First-principles data

* As1 Ga2 Sb1 in Pmn2₁, no. 31: r2SCAN unit cell volume 205.6 Å³, number of formula units Z 2, volume per atom 25.70 Å³
* Ga5H9 in I4mm: rev-vdW-DF2 (remark: doubtful: two programs disagree under rev-vdW-DF2) cell volume V (Z = 2) 458.5 Å³
* Cs2Ca2PAs in P4mm: MACE-MPA-0 (machine-learned potential) unit cell volume (6 atoms) 211.0 Å³, volume per atom 35.16 Å³
* Cu2Te in P63/mmc: LDA unit cell volume 108.4 Å³, number of formula units Z 2